Formula & Space group & Case & Functional & Remark & Result & lab value \\
\hline
Sm5Ga2Te2 & Cmce & - & r2SCAN meta-GGA & - & density 7.48 g cm⁻³; ΔE vs. competing phases -13 meV atom⁻¹; electronic density of states at the Fermi level N(E_F) 0.53 per eV per atom & - \\
IrNi₈S₈ & #225 & - & r2SCAN meta-GGA & - & magnetic ordering temperature in the mean-field approximation 103 K; Curie–Weiss temperature 103 K; total magnon bandwidth W_mag 233 meV & - \\
NiBa₂AsN & #123 & - & r2SCAN meta-GGA & - & m(Ni) 0.08 μ_B & - \\
KLiPO3F·H2O & P21/c & - & r2SCAN meta-GGA & - & closest H–O contact distance 0.98 Å; closest P–O contact distance 1.51 Å; closest P–F contact distance 1.60 Å; closest Li–O contact distance 1.91 Å; closest K–F contact distance 2.72 Å & - \\
Fr2CaH4 & I4/mmm & - & r2SCAN meta-GGA & - & one-dimensional r.m.s. amplitude of vibration of francium atoms at 0 K 0.044 Å; one-dimensional r.m.s. amplitude of vibration of calcium atoms at 0 K 0.056 Å; one-dimensional r.m.s. amplitude of vibration of hydrogen atoms at 0 K 0.169 Å & - \\
PbCuSm & #194 & - & r2SCAN meta-GGA & - & electric field gradient V_zz at Cu 3.86 ×10²¹ V/m²; EFG asymmetry (Cu) 0.00; absolute value of the nuclear quadrupole coupling constant of copper 20.5 MHz; highest pure quadrupole resonance frequency of copper 10.3 MHz; electric field gradient V_zz at Pb 3.49 ×10²¹ V/m²; EFG asymmetry (Pb) 0.00 & - \\
Cu2Mo2O7 & P-1 & - & SevenNet-0 (machine-learned potential) & - & arithmetic mean of the Voigt and Reuss shear moduli 18.99 GPa; aggregate Young's modulus Y (VRH) 51.36 GPa; ν_VRH 0.352; isotropic aggregate V_P 4.058 km s⁻¹; polycrystalline shear wave velocity 1.939 km s⁻¹; Debye temperature Θ_D from the average sound velocity 277.0 K & - \\
Ag₂GeTe₄ & #121 & - & r²SCAN+rVV10 & - & Bader partial charge averaged over Ag sites 0.09 e; Bader partial charge averaged over Ge sites 0.42 e; Bader partial charge averaged over Te sites -0.15 e & - \\
FeAgSeO₄ & #74 & - & r²SCAN+U+rVV10 & - & average volume per atom 12.6 Å3/atom & - \\
In₂Y₄O(101̄) surface & #11 & terminated by O over Y & r2SCAN meta-GGA & - & surface energy per unit area 0.82 J/m2 & - \\
CdZnO2 & Pna21 & Li on Cd's site, in the growth that favours it most & r²SCAN with HSE06 band edges & further charges may be stable & ΔE_f(q = +1) with the Fermi energy at the VBM 1.72 eV; ΔE_f(q = -1) with the Fermi energy at the VBM 1.95 eV & - \\
ScNbO4 & I41/a & - & r2SCAN meta-GGA & - & mean electronic dielectric constant ε_∞ 5.172; long-wavelength index of refraction (isotropic average) 2.274; linear birefringence (e-ray index minus o-ray index) -0.130 & - \\
Y4PdPt3 & Pm & - & r2SCAN meta-GGA & - & Fermi-level DOS projected onto Y 4d orbitals (per eV per Y atom) 0.75; Fermi-level DOS projected onto Pd 4d orbitals (per eV per Pd atom) 0.096; Fermi-level DOS projected onto Pt 5d orbitals (per eV per Pt atom) 0.11 & - \\
SnPtPd₂ & #123 & -3% biaxial strain parallel to (001) & MACE-MPA-0 (machine-learned potential) & - & lowest ω_opt(Γ) (< 0 if imaginary) 90.30 cm-1 & - \\
PbSrP & #129 & - & GGA-PBEsol & - & lowest ω_opt(Γ) (< 0 if imaginary) 39.13 cm-1 & - \\
K₄(CO₃)₂·3H₂O & #15 & - & HSE06 hybrid DFT & - & ε_inf 2.24; refractive index (RI) 1.50; n_max − n_min 0.034; reflectivity below the band gap 0.040; electronic polarizability volume 16.8 Å³ per formula unit & refractive index = 1.51 (at 589 nm, greatest principal value) \\
PuCsS₂ & #166 & - & r²SCAN+rVV10 shifted to the HSE06 gap & - & computed onset energy in excess of the band gap E_g 0.62 eV; photon energy at which the direct absorption coefficient reaches 10 μm⁻¹ 2.39 eV; direct contribution to the absorption coefficient at 589 nm 0.00 per μm; ideal solar cell efficiency η (thickness L = 0.5 μm, direct absorption) 12.5 % & - \\
CdCa₄SrSe₆ & #12 & -2.4% biaxial strain parallel to (010) & r²SCAN+SOC & - & energy difference ΔE with respect to the unstrained lattice 10.29 meV atom⁻¹; half-trace of the in-plane stress tensor (compression negative) -2.680 GPa & - \\
I41/a CaWO4(112) on Fm-3m CeO2(111) & - & - & r²SCAN+rVV10 with HSE06 band edges & - & ΔE_v (CaWO₄ relative to CeO₂) -0.109 eV; ΔE_c (CaWO₄ relative to CeO₂) 1.99 eV & - \\
TaAs₂(201̄) [C2/m]/Na₄OI₂(001) [I4/mmm] interface & - & - & r²SCAN+rVV10 with HSE06 band edges & this method failed a lab check: a barrier's change between two metals on one substrate & n-type barrier height 2.93 eV; p-type barrier height 0.79 eV & - \\
PtTiSe4 & P2/m & - & r²SCAN+rVV10 shifted to the HSE06 gap & - & 589 nm refractive index along an indicatrix axis inclined at 35° to a 3.03; n_b(589 nm) 3.74; refractive index at 589 nm at 34° to the c axis 3.90 & - \\
Mo₂W₃Ta₃ & #71 & - & r2SCAN meta-GGA & - & closest W–Mo contact distance 2.69 Å; closest Ta–W contact distance 2.78 Å & - \\
GaAg₂BS₄(102) surface & #82 & terminated by 2 S over Ag₂GaBS, from the bulk band edges & r2SCAN meta-GGA & - & surface ionization energy 5.96 eV & - \\
CuBaIO₆ & #149 & - & r²SCAN shifted to the HSE06 gap & - & refractive index for 589 nm light polarised normal to the c axis 2.23; n_c(589 nm) 1.96 & - \\
Pt(311)/GaN(101̄0) interface with Te on the N site & - & at a coverage of 0.67 × 10¹⁴ atoms cm⁻² & r2SCAN meta-GGA & the reference site may not be converged; an idealized interface; this method failed its lab check on Si and Ge & E_seg (relative to bulk GaN) -4.10 eV & - \\
Cs2TlAsF6 & Fm-3m & - & r²SCAN shifted to the HSE06 gap & - & photon energy at which the direct absorption coefficient reaches 10 μm⁻¹ 4.16 eV; direct contribution to the absorption coefficient at 589 nm 0.00 per μm; ideal solar cell efficiency η (thickness L = 0.5 μm, direct absorption) 1.3 % & - \\
MgNiFeO(PO4)2 & Pnma & - & HSE06 hybrid DFT & - & computed E_g^dir 1.27 eV & - \\
half-Heusler PdYSb & - & - & r2SCAN meta-GGA & - & centroid of the phonon DOS 131 cm-1; Debye temperature θ_D from the average phonon frequency 252 K; largest gap in the phonon spectrum 15 cm-1; ZPVE 24.4 meV atom⁻¹; constant-volume specific heat capacity at 298 K 0.228 J g⁻¹ K⁻¹ & - \\
Sc₂TeSe₂ & #71 & absolute temperature 600 K & r²SCAN+rVV10 & - & phonon thermal conductivity in the a direction inside one 100 nm grain 2.4 W/mK; intragrain lattice thermal conductivity along b for a grain size of 100 nm 2.8 W/mK; intragranular κ_lat along the c axis (grain size 100 nm) 1.4 W/mK & - \\
CuSbSe & #12 & - & r²SCAN+rVV10 & - & density 5.91 g cm⁻³; ΔE vs. competing phases 122 meV atom⁻¹; E_coh 3.25 eV per atom & - \\
La₂O₂Te(102) [I4/mmm]/Cs₂S₃(010) [Cmc2₁] stack, fit 2 & - & - & r²SCAN+rVV10 with HSE06 band edges & - & ΔE_v (La₂O₂Te relative to Cs₂S₃) 1.15 eV; ΔE_c (La₂O₂Te relative to Cs₂S₃) 1.35 eV & - \\
Pd₂AsTe & #14 & - & r2SCAN meta-GGA & - & occupation n_5s per Te atom 1.8; normalized first moment of the occupied Te 5s projected density of states about E_F -11.95 eV; occupation n_5p per Te atom 4.1; normalized first moment of the occupied Te 5p projected density of states about E_F -3.86 eV & - \\